At the r2SCAN+U level, NiV$_2$O$_4$(SO$_3$)$_2$ [P$\bar{1}$] shows a cell volume (15 atoms) of 175.5 Å³.

At the revPBE+D3(BJ) level, AlN shows a cell volume (Z = 2) of 41.22 Å³.

According to PET-MAD-S 1.6 (machine-learned potential), ZnSe [P63mc] has a cell volume of 454.8 Å³ and a number of formula units Z of 10.

According to PBEsol, MnRuSn4 [I422] has a cell volume (12 atoms) of 233.5 Å³.